First-principles data

According to r²SCAN, the (100) surface of Ca3Ti2O7 (Cmc21) (remark: on (100), next to Ca and O) has an energy of H2's fragments side by side in r2SCAN of -0.01 eV.